First-principles data

According to DFT (PBEsol), Na2Au2TeSe in P4mm has a cell volume V of 136.6 Å³, a number of formula units Z of 1 and a volume per atom of 22.76 Å³.

At the DFT (PBEsol) level, AgPd<sub>7</sub> in C2/m, monoclinic shows a cell volume V of 236.9 Å³ and a number of atoms in the cell of 16.

At the r2SCAN meta-GGA level, B2 ScAl in Pm-3m, cubic shows a cell volume V (Z = 1) of 38.28 Å³ and a volume per atom of 19.14 Å³.

At the DFT (PBEsol) level, ZrCuSi<sub>2</sub> in P4/nmm, tetragonal shows a cell volume V (8 atoms) of 121.1 Å³.

At the GFN1-xTB (tight binding) level, In4NPAs2 in R3m shows a cell volume V (hexagonal axes) of 589.9 Å³ and a number of formula units Z of 3.

According to r2SCAN meta-GGA, ponomarevite (K<sub>4</sub>Cu<sub>4</sub>OCl<sub>10</sub>) has a cell volume V (Z = 4) of 1891 Å³.

At the r2SCAN meta-GGA level, Ta<sub>7</sub>CrFe<sub>8</sub>Sb<sub>8</sub> in F-43m, cubic shows a cell volume V of 1653 Å³ and a number of formula units Z of 4.

At the r2SCAN meta-GGA level, PuSi<sub>3</sub> in P4/mmm, tetragonal shows a cell volume V of 65.10 Å³ and a number of atoms in the cell of 4.

According to r2SCAN meta-GGA, TiTa<sub>4</sub>S<sub>10</sub> in C2/m, monoclinic has a cell volume V (Z = 2) of 611.7 Å³.

At the r2SCAN meta-GGA level, MnTcO<sub>4</sub> in P2/c, monoclinic shows a cell volume V of 119.3 Å³ and a number of formula units Z of 2.

At the r2SCAN meta-GGA level, MgZn<sub>2</sub>O<sub>3</sub> in P3m1, trigonal shows a cell volume V of 70.80 Å³ and a number of formula units Z of 1.

At the r2SCAN meta-GGA level, G-phase Hf<sub>6</sub>Co<sub>16</sub>Ge<sub>7</sub> shows a cell volume V of 1520 Å³ and a number of formula units Z of 4.

According to DFT (PBEsol), RhCu<sub>3</sub>Al<sub>4</sub> in P4/mmm, tetragonal has a cell volume V of 103.7 Å³ and a number of formula units Z of 1.

At the DFT-LDA level, MgAg<sub>2</sub>GeSe<sub>4</sub> in I-4, tetragonal shows a cell volume V of 391.2 Å³, a number of formula units Z of 2 and a volume per atom of 24.45 Å³.

According to DFT (PBE), TiVCo2Si2 in Pmn21 has a cell volume V (12 atoms) of 150.3 Å³ and a volume per atom of 12.52 Å³.

At the HSE06 hybrid DFT level, Ca<sub>2</sub>HgZnSe<sub>4</sub> in R3m, rhombohedral shows a cell volume V (hexagonal axes) of 734.4 Å³, a number of formula units Z of 3 and a volume per atom of 30.60 Å³.